Computed values

We ran r2SCAN on Hf3Ti5C4 (R3m) and found that its volume of the unit cell (hexagonal axes) is 526.0 Å³ and its number of formula units Z is 3.